Computed values

With r²SCAN, we obtain for BaSr4O5 in C2/m an E_hull of 17 meV/atom, an atomisation energy per atom of 5.26 eV per atom and a mass per unit volume of 5.24 g/cm³.
Calculations on ThZrF8 in P21/c with r²SCAN yield an E_hull of 0.0 meV/atom, an atomisation energy per atom of 6.12 eV per atom, a mass per unit volume of 5.53 g/cm³ and an energy of formation including the spin-orbit interaction of -4.255 eV per atom.
With r²SCAN+rVV10, we obtain for BaAu₂SiSeS₃ in P1 an E_hull of 68 meV/atom, an atomisation energy per atom of 4.27 eV per atom, a mass per unit volume of 6.16 g/cm³ and an energy of formation including the spin-orbit interaction of -0.932 eV per atom.
Calculations on Y₂Cr₂O₇ in I4₁/a with r²SCAN+U yield an E_hull of 38 meV/atom and a mass per unit volume of 5.32 g/cm³.
Calculations on C₁₃H₈F₂O in C2/c with r²SCAN+rVV10 yield an E_hull of 250 meV/atom, an atomisation energy per atom of 5.38 eV per atom and a mass per unit volume of 1.52 g/cm³.
Calculations on MgPSe₂S in C2/m with r²SCAN+rVV10 yield an E_hull of 3 meV/atom, an atomisation energy per atom of 3.56 eV per atom and a mass per unit volume of 3.55 g/cm³.
With r²SCAN, we obtain for Mg3CrH8 in P212121 an E_hull of 0.0 meV/atom, an atomisation energy per atom of 2.49 eV per atom and a mass per unit volume of 2.29 g/cm³.
With r²SCAN+U, we obtain for KIn2CrF6 in Pnnm an E_hull of 36 meV/atom and a mass per unit volume of 4.07 g/cm³.
Calculations on RbBiBe₂Cl₈ in R3̄ with r²SCAN+rVV10 yield an E_hull of 25 meV/atom, an atomisation energy per atom of 3.46 eV per atom, a mass per unit volume of 3.36 g/cm³ and an energy of formation including the spin-orbit interaction of -1.617 eV per atom.
Calculations on TlV5S8 in Cm with r²SCAN yield an E_hull of 0.0 meV/atom, an atomisation energy per atom of 4.67 eV per atom, a mass per unit volume of 4.63 g/cm³ and an energy of formation including the spin-orbit interaction of -1.153 eV per atom. Experiment gives TlV5S8 (C2) a density of 4.9 g/cm³ (measured density).
With r²SCAN, we obtain for InTaO₄ in Pbcn an E_hull of 100 meV/atom, an atomisation energy per atom of 6.15 eV per atom, a mass per unit volume of 8.35 g/cm³ and an energy of formation including the spin-orbit interaction of -2.528 eV per atom.
Calculations on Mg(NH3)2Cl2 in Imma with r²SCAN+rVV10 yield an E_hull of 0.0 meV/atom, an atomisation energy per atom of 3.52 eV per atom and a mass per unit volume of 1.77 g/cm³.
Calculations on FrNp2O7 in P2/m with r²SCAN yield an E_hull of 58 meV/atom, a mass per unit volume of 7.13 g/cm³ and an energy of formation including the spin-orbit interaction of -2.736 eV per atom.
Calculations on Rb₃VO₃Se in P2₁/m with r²SCAN yield an E_hull of 0.0 meV/atom, an atomisation energy per atom of 4.38 eV per atom and a mass per unit volume of 3.74 g/cm³.
Calculations on Sb₂TeSe₂ in R3m with r²SCAN+rVV10 yield an E_hull of 9 meV/atom, an atomisation energy per atom of 2.93 eV per atom, a mass per unit volume of 6.05 g/cm³ and an energy of formation including the spin-orbit interaction of -0.224 eV per atom.
Calculations on BaY₂TiN₄ in Cmcm with r²SCAN yield an E_hull of 58 meV/atom, an atomisation energy per atom of 5.95 eV per atom and a mass per unit volume of 5.45 g/cm³.